First-principles data

Task: estimate the DFT (r2SCAN) result for Rb3BiO3 in P213.
Answer: specific heat at constant volume at 298 K 0.308 J g⁻¹ K⁻¹

Q: What does r²SCAN+rVV10 give for thallium vanadium selenide (Tl₃VSe₄) in I4̄3m?
A: The specific heat at constant volume at 298 K is 0.195 J g⁻¹ K⁻¹.